Calculated properties

Ca3Rh4Sn2 (space group C2/m) by r2SCAN -> elastic constant (C46) 3.3 GPa
RbTiP2O7 (space group P21/c) by r2SCAN+U -> hole mass (along b) 10 m_e
Mg2Rh (space group I4/mmm) by r2SCAN -> elastic constant (C11) 161 GPa, elastic constant (C12) 57.4 GPa, elastic constant (C13) 55.3 GPa, elastic constant (C33) 65.0 GPa, elastic constant (C44) 65.5 GPa, elastic constant (C66) 65.9 GPa
Fe2VTe4 (space group C2/m) by r2SCAN -> formation energy -0.2 eV/atom
B7NP6 (space group R3) by AFQMC -> cohesive energy 5.325 eV/atom
TiAgIn (space group Cmcm) by r2SCAN -> bulk modulus 99 GPa
AlTa4S8 (space group P63/mmc) by r2SCAN -> net magnetic moment 0.0 μB/atom
Sc2CoSi2 (space group P4/mbm), neutral missing Sc atom, 30-atom cell by PBEsol -> density of states within about 0.4 eV of the Fermi level 0.706 states/eV per atom